Calculated properties

| Crystal | Symmetry | Method | Remark | Result |
|---|---|---|---|---|
| Sr6PtC2N7 | P21212, #18 | r2SCAN shifted to the HSE06 gap | - | theoretical onset above band gap 0.06 eV; onset of direct absorption at 10 per μm 1.12 eV; direct absorption at 589 nm 3.4 per μm; efficiency of an ideal solar cell 0.5 μm thick by direct absorption 19.9 % |
| PaFe2Tl3O6 | P-3m1, #164 | r2SCAN+U shifted to the HSE06 gap | - | theoretical onset above band gap 0.15 eV; onset of direct absorption at 10 per μm 2.58 eV; direct absorption at 589 nm 0.00 per μm; efficiency of an ideal solar cell 0.5 μm thick by direct absorption 12.0 % |
| ZrPr3K3S8 | R-3m, #166 | r2SCAN+rVV10 shifted to the HSE06 gap | 4f levels left out | theoretical onset above band gap 0.45 eV; onset of direct absorption at 10 per μm 3.44 eV; direct absorption at 589 nm 0.00 per μm; efficiency of an ideal solar cell 0.5 μm thick by direct absorption 3.6 % |
| RbPtS2O8 | P-1, #2 | r2SCAN shifted to the HSE06 gap | - | theoretical onset above band gap 0.09 eV; onset of direct absorption at 10 per μm 2.05 eV; efficiency of an ideal solar cell 0.5 μm thick by direct absorption 25.2 % |
| AgPdO2 | P2/m | r2SCAN shifted to the HSE06 gap | - | theoretical onset above band gap 0.57 eV; onset of direct absorption at 10 per μm 2.06 eV; direct absorption at 589 nm 12 per μm; efficiency of an ideal solar cell 0.5 μm thick by direct absorption 16.4 % |
| PtBr2 | R-3m, #166 | r2SCAN+rVV10 shifted to the HSE06 gap | - | theoretical onset above band gap 0.18 eV; onset of direct absorption at 10 per μm 3.15 eV; direct absorption at 589 nm 0.00 per μm; efficiency of an ideal solar cell 0.5 μm thick by direct absorption 6.3 % |
| VKRbSeS2 | C2/m, #12 | r2SCAN+rVV10 shifted to the HSE06 gap | - | theoretical onset above band gap 0.16 eV; onset of direct absorption at 10 per μm 3.33 eV; direct absorption at 589 nm 0.00 per μm; efficiency of an ideal solar cell 0.5 μm thick by direct absorption 14.5 % |
| C20H20MnN6O10 | P-1, #2 | r2SCAN+rVV10 shifted to the HSE06 gap | - | theoretical onset above band gap 0.01 eV; efficiency of an ideal solar cell 0.5 μm thick by direct absorption 15.2 % |
| NpPbCs2S4 | P2/m, #10 | r2SCAN+rVV10 shifted to the HSE06 gap | - | theoretical onset above band gap 0.20 eV; onset of direct absorption at 10 per μm 3.63 eV; direct absorption at 589 nm 2.1 per μm; efficiency of an ideal solar cell 0.5 μm thick by direct absorption 19.3 % |
| Mo3S7Cl4 | P21/c | r2SCAN+rVV10 shifted to the HSE06 gap | - | theoretical onset above band gap 0.23 eV; onset of direct absorption at 10 per μm 3.40 eV; direct absorption at 589 nm 0.00 per μm; efficiency of an ideal solar cell 0.5 μm thick by direct absorption 5.8 % |
| NpSr2N3 | Cmc21, #36 | r2SCAN shifted to the HSE06 gap | - | theoretical onset above band gap 0.00 eV; onset of direct absorption at 10 per μm 2.06 eV; direct absorption at 589 nm 13 per μm; efficiency of an ideal solar cell 0.5 μm thick by direct absorption 21.9 % |
| HgCu2Cs2Cl6 | C2/m, #12 | r2SCAN+rVV10 shifted to the HSE06 gap | - | theoretical onset above band gap 0.21 eV; onset of direct absorption at 10 per μm 2.41 eV; direct absorption at 589 nm 8.6 per μm; efficiency of an ideal solar cell 0.5 μm thick by direct absorption 26.5 % |
| RhAg4F7 | C2/m, #12 | r2SCAN shifted to the HSE06 gap | - | theoretical onset above band gap 0.13 eV; onset of direct absorption at 10 per μm 4.20 eV; direct absorption at 589 nm 1.2 per μm; efficiency of an ideal solar cell 0.5 μm thick by direct absorption 15.8 % |
| Sn3CaTe4 | I4/mmm, #139 | r2SCAN+rVV10 shifted to the HSE06 gap | - | theoretical onset above band gap 0.15 eV; onset of direct absorption at 10 per μm 1.05 eV; direct absorption at 589 nm 99 per μm; efficiency of an ideal solar cell 0.5 μm thick by direct absorption 9.1 % |
| CsNpPo2 | P63/mmc | r2SCAN+rVV10 shifted to the HSE06 gap | - | theoretical onset above band gap 0.26 eV; onset of direct absorption at 10 per μm 2.24 eV; direct absorption at 589 nm 7.1 per μm; efficiency of an ideal solar cell 0.5 μm thick by direct absorption 21.3 % |
| TlHg2F | Pmmn, #59 | r2SCAN+rVV10 shifted to the HSE06 gap | - | theoretical onset above band gap 0.86 eV; onset of direct absorption at 10 per μm 1.35 eV; direct absorption at 589 nm 23 per μm; efficiency of an ideal solar cell 0.5 μm thick by direct absorption 0.9 % |
| ordered Cs1.5Rb0.5MgPb | Pm, #6 | r2SCAN shifted to the HSE06 gap + spin-orbit coupling | - | theoretical onset above band gap 0.38 eV; onset of direct absorption at 10 per μm 1.17 eV; direct absorption at 589 nm 53 per μm; efficiency of an ideal solar cell 0.5 μm thick by direct absorption 1.1 % |
| marcasite-type RuSb2 | Pnnm, #58 | r2SCAN shifted to the HSE06 gap | - | theoretical onset above band gap 0.58 eV; onset of direct absorption at 10 per μm 1.27 eV; direct absorption at 589 nm 19 per μm; efficiency of an ideal solar cell 0.5 μm thick by direct absorption 9.4 % |
| AmCsPS4 | P21/m, #11 | r2SCAN+rVV10 shifted to the HSE06 gap | - | theoretical onset above band gap 0.21 eV; onset of direct absorption at 10 per μm 2.23 eV; direct absorption at 589 nm 5.1 per μm; efficiency of an ideal solar cell 0.5 μm thick by direct absorption 24.9 % |
| CeLi2I6 | P-31m, #162 | r2SCAN+rVV10 shifted to the HSE06 gap | - | theoretical onset above band gap 0.27 eV; onset of direct absorption at 10 per μm 2.19 eV; direct absorption at 589 nm 1.7 per μm; efficiency of an ideal solar cell 0.5 μm thick by direct absorption 18.4 % |
| C28H26N4O6 | P-1, #2 | r2SCAN+rVV10 shifted to the HSE06 gap | - | theoretical onset above band gap 0.43 eV; onset of direct absorption at 10 per μm 3.76 eV; direct absorption at 589 nm 0.00 per μm; efficiency of an ideal solar cell 0.5 μm thick by direct absorption 0.4 % |
| In2PbO5 | Cmcm, #63 | r2SCAN shifted to the HSE06 gap | - | theoretical onset above band gap 0.75 eV; onset of direct absorption at 10 per μm 2.99 eV; direct absorption at 589 nm 0.25 per μm; efficiency of an ideal solar cell 0.5 μm thick by direct absorption 12.4 % |
| lithiophorite (LiMn3Al2O12H6) | - | r2SCAN+U+rVV10 shifted to the HSE06 gap | - | theoretical onset above band gap 0.12 eV; onset of direct absorption at 10 per μm 4.42 eV; direct absorption at 589 nm 0.00 per μm; efficiency of an ideal solar cell 0.5 μm thick by direct absorption 3.9 % |
| TiCoLiSe3 | P21/m, #11 | r2SCAN shifted to the HSE06 gap | - | theoretical onset above band gap 0.05 eV; onset of direct absorption at 10 per μm 1.03 eV; direct absorption at 589 nm 31 per μm; efficiency of an ideal solar cell 0.5 μm thick by direct absorption 25.0 % |
| TiBO3 | C2/c, #15 | r2SCAN+U shifted to the HSE06 gap | - | theoretical onset above band gap 0.30 eV; onset of direct absorption at 10 per μm 3.26 eV; direct absorption at 589 nm 0.00 per μm; efficiency of an ideal solar cell 0.5 μm thick by direct absorption 5.5 % |
| NiCsH3 | P63/mmc, #194 | r2SCAN shifted to the HSE06 gap | - | theoretical onset above band gap 0.05 eV; onset of direct absorption at 10 per μm 3.09 eV; direct absorption at 589 nm 0.00 per μm; efficiency of an ideal solar cell 0.5 μm thick by direct absorption 4.1 % |
| PuMgCaO6 | P-31c, #163 | r2SCAN shifted to the HSE06 gap + spin-orbit coupling | - | theoretical onset above band gap 0.00 eV; onset of direct absorption at 10 per μm 2.14 eV; direct absorption at 589 nm 6.5 per μm; efficiency of an ideal solar cell 0.5 μm thick by direct absorption 22.1 % |
| K3MgPu2O9 | P-3m1 | r2SCAN shifted to the HSE06 gap | - | theoretical onset above band gap 0.22 eV; onset of direct absorption at 10 per μm 2.80 eV; direct absorption at 589 nm 0.00 per μm; efficiency of an ideal solar cell 0.5 μm thick by direct absorption 11.7 % |
| HgPoCl | C2/m, #12 | r2SCAN+rVV10 shifted to the HSE06 gap | - | theoretical onset above band gap 0.22 eV; direct absorption at 589 nm 12 per μm; efficiency of an ideal solar cell 0.5 μm thick by direct absorption 17.9 % |
| In5FrS8 | C2/m, #12 | r2SCAN shifted to the HSE06 gap | - | theoretical onset above band gap 0.35 eV; onset of direct absorption at 10 per μm 2.90 eV; direct absorption at 589 nm 0.00 per μm; efficiency of an ideal solar cell 0.5 μm thick by direct absorption 9.7 % |
| TlGeI3 | Pnma | r2SCAN+rVV10 shifted to the HSE06 gap | - | theoretical onset above band gap 0.18 eV; onset of direct absorption at 10 per μm 3.05 eV; direct absorption at 589 nm 0.00 per μm; efficiency of an ideal solar cell 0.5 μm thick by direct absorption 9.0 % |
| beta-HfSrS3 | - | r2SCAN shifted to the HSE06 gap | - | theoretical onset above band gap 0.06 eV; onset of direct absorption at 10 per μm 2.68 eV; direct absorption at 589 nm 0.00 per μm; efficiency of an ideal solar cell 0.5 μm thick by direct absorption 14.5 % |